Computed values

- MgGeF4 (C2), at 300 K: r²SCAN+rVV10 upper cut-off frequency enclosing 50% of the integrated spectral thermal conductivity κ(ω) for 100 nm grains 45 cm⁻¹, upper cut-off frequency enclosing 90% of the integrated spectral thermal conductivity κ(ω) for 100 nm grains 221 cm⁻¹
- ordered Ba<sub>0.5</sub>Ca<sub>0.5</sub>AuAg (P-3m1), pressurized to 4 GPa: PBEsol atomic volume 23.1 A^3/atom
- XeF<sub>4</sub> (P2<sub>1</sub>/c): r²SCAN+rVV10 specific heat at constant volume at 298 K 0.517 kJ/(kg K)
- Rb<sub>3</sub>Ta(O<sub>2</sub>)<sub>4</sub> (I-42m): r2SCAN shear modulus 15.8 GPa, Young's modulus E 41.1 GPa, negative ratio of transverse to axial strain 0.30, density 4.67 g/cm³, hydrostatic bulk modulus 33.0 GPa, A^U 0.85
- Pr2Cu2GeSn (P-6m2): PBEsol ΔE<sub>f</sub> -0.52 eV atom⁻¹
- Zr<sub>3</sub>CoNiPtAl<sub>3</sub> (P-6): r2SCAN elastic modulus c<sub>11</sub> 244 GPa, elastic modulus c<sub>12</sub> 86.4 GPa, elastic modulus c<sub>13</sub> 130 GPa, elastic modulus c<sub>33</sub> 191 GPa, elastic modulus c<sub>44</sub> 104 GPa
- WFeNi<sub>2</sub> (I-4m2): r2SCAN atomic volume 11.8 A^3/atom
- HfZr<sub>2</sub>Ni<sub>4</sub>P<sub>4</sub> (Pm): r2SCAN DOS at E<sub>F</sub> with SOC 0.22 per eV per atom, E<sub>coh</sub> (SOC) 5.50 eV atom⁻¹